Simulation summary

Q: What does r2SCAN give for IrO2 (space group P42/mnm)?
A: The interband ε2 averaged over 800–2500 nm is 9.9.

Q: What does r2SCAN give for AgAu5Si (space group P4/mmm)?
A: The interband ε2 averaged over 800–2500 nm is 32.

Q: What does r2SCAN give for tantalum nickel boride (TaNiB₃) (space group Cmcm, orthorhombic)?
A: The interband ε2 averaged over 800–2500 nm is 40.

Q: What does r2SCAN give for beta-ErH2 (space group Fm-3m)?
A: The interband ε2 averaged over 800–2500 nm is 0.00.

Task: estimate the r2SCAN result for the Y-Pd-Ga compound YPdGa₃ (space group Pnma, orthorhombic).
Answer: interband ε2 averaged over 800–2500 nm 38

Q: What does r2SCAN give for the Ba-Ru-Rh-Ga compound Ba₂RuRhGa₆ (space group Immm, orthorhombic)?
A: The interband ε2 averaged over 800–2500 nm is 19.

Task: estimate the r2SCAN result for the Pd-Cu-Ag compound Pd₃Cu₂Ag₃ (space group Immm, orthorhombic).
Answer: interband ε2 averaged over 800–2500 nm 27

Q: What does r2SCAN give for calcium nickel zinc phosphide (Ca₃Ni₂Zn₂P₄) (space group P3̄m1, trigonal)?
A: The interband ε2 averaged over 800–2500 nm is 6.8.

Task: estimate the r2SCAN result for Ti2Ge3Si (space group C2221).
Answer: interband ε2 averaged over 800–2500 nm 30

Q: What does r2SCAN give for calcium copper phosphide (CaCu₅P₂) (space group Immm, orthorhombic)?
A: The interband ε2 averaged over 800–2500 nm is 18.

Task: estimate the r2SCAN result for hafnium aluminum silicide (Hf₂AlSi) (space group P2₁/m, monoclinic).
Answer: interband ε2 averaged over 800–2500 nm 21

Task: estimate the r2SCAN+rVV10 result for Y6SnTe3S2 (space group C2/m).
Answer: interband ε2 averaged over 800–2500 nm 11

Task: estimate the r2SCAN result for calcium platinum germanide (Ca₃Pt₄Ge₄) (space group Immm, orthorhombic).
Answer: interband ε2 averaged over 800–2500 nm 22

Task: estimate the r2SCAN result for Mg2Pd6Ag (space group P42/mnm).
Answer: interband ε2 averaged over 800–2500 nm 46

Q: What does r2SCAN give for the Ti-V-Fe compound TiV₄Fe₅ (space group P4/mmm, tetragonal)?
A: The interband ε2 averaged over 800–2500 nm is 29.

Task: estimate the r2SCAN result for the Ag-Au-Sn compound Ag₂Au₃Sn (space group Cmmm, orthorhombic).
Answer: interband ε2 averaged over 800–2500 nm 45